First-principles data

crystal	symmetry	theory	result
CuGa5S8	P-42m	r2SCAN	ab-plane effective electron mass 0.24 m0; electron mass parallel to the c-axis 0.28 m0
tetragonal CmOCl	P4/nmm	r2SCAN	ab-plane effective electron mass 1.1 m0
orthorhombic C1 Ni1 O3	Pna2_1	r2SCAN+U	electron mass parallel to the c-axis 12 m0; a-axis electron effective mass 36 m0
C7H7FN2S	P21/c	r2SCAN+rVV10	electron effective mass along the b axis 2.5 m0; electron mass parallel to the c-axis 4.0 m0; electron effective mass perpendicular to the bc plane 29 m0
rhombohedral Cl1 Fr2 H1	R-3m	r2SCAN+rVV10	ab-plane effective electron mass 0.43 m0; electron mass parallel to the c-axis 0.59 m0
monoclinic As6 F46 Nd2 Xe5	C2/m	r2SCAN+rVV10	electron mass parallel to the c-axis 7.9 m0; electron effective mass along the b axis 13 m0
BZT (Ba3ZnTa2O9)	-	r2SCAN	ab-plane effective electron mass 0.89 m0; electron mass parallel to the c-axis 1.6 m0
trigonal Mo2 O8 Sc1 Tl1	P-3m1	r2SCAN	ab-plane effective electron mass 1.0 m0; electron mass parallel to the c-axis 14 m0
In3Te3I	Pnma	r2SCAN+rVV10	electron effective mass along the b axis 0.16 m0; a-axis electron effective mass 0.30 m0; electron mass parallel to the c-axis 1.0 m0
K3Ac3NpO8	R-3m	r2SCAN	ab-plane effective electron mass 3.0 m0; electron mass parallel to the c-axis 4.4 m0
orthorhombic Cs1 H2 I1 S1	Pmma	r2SCAN+rVV10	a-axis electron effective mass 0.42 m0; electron mass parallel to the c-axis 0.50 m0; electron effective mass along the b axis 0.71 m0
RaCoO3	P63/mmc	r2SCAN+U	electron mass parallel to the c-axis 11 m0
orthorhombic B1 Li1 S3	Pnma	r2SCAN	electron effective mass along the b axis 0.25 m0; a-axis electron effective mass 1.2 m0; electron mass parallel to the c-axis 5.1 m0
orthorhombic B1 F22 K3 Na4 Si3	Imm2	r2SCAN	a-axis electron effective mass 0.59 m0; electron mass parallel to the c-axis 0.60 m0; electron effective mass along the b axis 0.61 m0
trigonal Cl6 K1 Np1 Tl1	P-31c	r2SCAN+rVV10	ab-plane effective electron mass 28 m0; electron mass parallel to the c-axis 30 m0
monoclinic Ge2 N6 Sr5	C2/c	r2SCAN	electron effective mass along the b axis 0.27 m0; electron effective mass me* at 10° from the (001) normal 0.32 m0; electron effective mass me* at 10° from a 0.36 m0
triclinic At1 Br1 Ga1	P1	r2SCAN+rVV10	electron effective mass at 3° from [011] 0.25 m0; electron effective mass at 3° from the normal to the bc plane 0.38 m0; electron effective mass at 2° from [01−1] 0.53 m0
monoclinic Co1 O8 P2 Sn1	P2_1/m	r2SCAN+U	electron effective mass along the b axis 0.43 m0; electron effective mass me* at 2° from the (001) normal 0.79 m0; electron effective mass me* at 2° from a 0.86 m0
tetragonal Sr1 Te3	P-42_1m	r2SCAN+rVV10	ab-plane effective electron mass 0.39 m0; electron mass parallel to the c-axis 0.64 m0
K2NaZnH5	I4/mcm	r2SCAN	ab-plane effective electron mass 0.56 m0; electron mass parallel to the c-axis 0.51 m0
monoclinic Be2 Br8 Pt1	C2/m	r2SCAN+rVV10	a-axis electron effective mass 10 m0; electron effective mass along the b axis 18 m0; electron mass parallel to the c-axis 32 m0
orthorhombic Hg2 I1 Rb1	Cmcm	r2SCAN+rVV10	electron mass parallel to the c-axis 0.31 m0; a-axis electron effective mass 0.38 m0; electron effective mass along the b axis 10 m0
BaCuAsS4	I-4	r2SCAN+rVV10	ab-plane effective electron mass 1.3 m0; electron mass parallel to the c-axis 2.3 m0
Sr4Si2O7F2	P21/c	r2SCAN	me* (⊥ ab) 0.51 m0; a-axis electron effective mass 0.51 m0; electron effective mass along the b axis 0.54 m0